HgInAsS (R3m) by DFT (LDA) -> volume of the conventional unit cell (hexagonal axes, 12 atoms) 312.8 Å³
B2 muriate of potash (Pm-3m) by r²SCAN+rVV10 -> volume of the conventional unit cell 52.00 Å³, number of atoms in the cell 2
LiYO2 (P-4n2) by DFT (r2SCAN) -> volume of the conventional unit cell 97.60 Å³, number of formula units Z 2, volume per atom 12.20 Å³
Rh2AgZn3 (P4/mmm) by DFT (r2SCAN) -> volume of the conventional unit cell 83.95 Å³, number of formula units Z 1, volume per atom 13.99 Å³
Ca6Te2Se3 (C2/m) by DFT (LDA) -> volume of the conventional unit cell (22 atoms) 627.5 Å³
Mg2SiO4 (I-42d) by DFT (r2SCAN) -> volume of the conventional unit cell (Z = 4) 310.7 Å³
gallium monotelluride (I4/mcm) by DFT (PBE) -> volume of the conventional unit cell (Z = 8) 458.0 Å³
CoSnSe3 (P21/m) by r²SCAN+rVV10 -> volume of the conventional unit cell 215.2 Å³, number of atoms in the cell 10
Fe2Pt2Cu5Ni (Pm) by MACE-MPA-0 (machine-learned potential) -> volume of the conventional unit cell (Z = 1) 129.8 Å³
Ni4Ti3Al (Im-3m) by DFT (PBE) -> volume of the conventional unit cell 212.7 Å³, number of formula units Z 2, volume per atom 13.30 Å³
Ti6ZnSe2 (P-62m) by DFT (r2SCAN) -> volume of the conventional unit cell (9 atoms) 144.3 Å³
Sc6Be7Si5 (P-62m) by DFT (PBE) -> volume of the conventional unit cell 261.7 Å³, number of atoms in the cell 18